Cu$_{6}$Sn$_{5}$-based alloy with site fractions of 6/12 Ag on the Cu sublattice and 5/10 Zn on the Sn sublattice by DFT (r2SCAN) (remark: it fails the test of stability) → (V$_{compound}$ − V$_{elements}$)/V$_{elements}$ 1.29 %, Δ$_{f}$H 0.0316 eV/atom, energy relative to the lowest-energy decomposition products 0.096 eV/atom
Pd$_{3}$Sn-based alloy with site fractions of 5/15 Ag on the Pd sublattice and 2/5 Sb on the Sn sublattice by DFT (r2SCAN) (remark: it fails the test of stability) → (V$_{compound}$ − V$_{elements}$)/V$_{elements}$ -10.8 %, Δ$_{f}$H -0.320 eV/atom, energy relative to the lowest-energy decomposition products 0.077 eV/atom
stoichiometric Cu$_{5}$Sn$_{4}$ by DFT (r2SCAN) → (V$_{compound}$ − V$_{elements}$)/V$_{elements}$ -6.04 %, Δ$_{f}$H -25.38 kJ/mol, energy relative to the lowest-energy decomposition products 14.67 kJ/mol, Young's modulus of elasticity 112.500 GPa, bulk modulus (K) 94.6 GPa, shear modulus 43.2 GPa
AuSn$_{2}$-based alloy with site fractions of 1/8 Pd on the Au sublattice and 3/16 Ga on the Sn sublattice by DFT (r2SCAN) → (V$_{compound}$ − V$_{elements}$)/V$_{elements}$ 1.68 %, Δ$_{f}$H -0.1818 eV/atom, energy relative to the lowest-energy decomposition products 0.0307 eV/atom
Au$_{2}$Pb in which silver replaces 8 of 16 gold atoms by DFT (r2SCAN) → (V$_{compound}$ − V$_{elements}$)/V$_{elements}$ -2.10 %, Δ$_{f}$H -0.0360 eV/atom, energy relative to the lowest-energy decomposition products 0.0119 eV/atom
CuAl$_{2}$ in which cobalt replaces 2 of 8 copper atoms by DFT (r2SCAN) → (V$_{compound}$ − V$_{elements}$)/V$_{elements}$ -1.73 %, Δ$_{f}$H -0.2049 eV/atom, energy relative to the lowest-energy decomposition products 0.0472 eV/atom
stoichiometric Cu$_{3}$Sn by DFT (r2SCAN) → (V$_{compound}$ − V$_{elements}$)/V$_{elements}$ -9.40 %, Δ$_{f}$H -0.76 kJ/mol, energy relative to the lowest-energy decomposition products 9.24 kJ/mol, Young's modulus of elasticity 128.900 GPa, bulk modulus (K) 124.6 GPa, shear modulus 48.5 GPa
Cu$_{3}$Sn-based alloy with site fractions of 6/30 Pt on the Cu sublattice and 2/10 Al on the Sn sublattice by DFT (r2SCAN) (remark: it fails the test of stability) → (V$_{compound}$ − V$_{elements}$)/V$_{elements}$ -8.20 %, Δ$_{f}$H -0.189 eV/atom, energy relative to the lowest-energy decomposition products 0.079 eV/atom
Cu6Sn5 by DFT (r2SCAN) → (V$_{compound}$ − V$_{elements}$)/V$_{elements}$ -5.93 %, Δ$_{f}$H -40.8 kJ/mol, energy relative to the lowest-energy decomposition products 9.1 kJ/mol, Young's modulus of elasticity 118.600 GPa, bulk modulus (K) 94.1 GPa, shear modulus 46.0 GPa
stoichiometric Cu$_{4}$Al by DFT (r2SCAN) → (V$_{compound}$ − V$_{elements}$)/V$_{elements}$ -1.20 %, Δ$_{f}$H -60.10 kJ/mol, energy relative to the lowest-energy decomposition products 17.80 kJ/mol
PdSn in which antimony replaces 1 of 12 tin atoms by DFT (r2SCAN) → (V$_{compound}$ − V$_{elements}$)/V$_{elements}$ -8.78 %, Δ$_{f}$H -0.5596 eV/atom, energy relative to the lowest-energy decomposition products 0.0038 eV/atom
NiSb in which iron replaces 4 of 10 nickel atoms by DFT (r2SCAN) (remark: it fails the test of stability) → (V$_{compound}$ − V$_{elements}$)/V$_{elements}$ -15.61 %, Δ$_{f}$H -0.0826 eV/atom, energy relative to the lowest-energy decomposition products 0.0853 eV/atom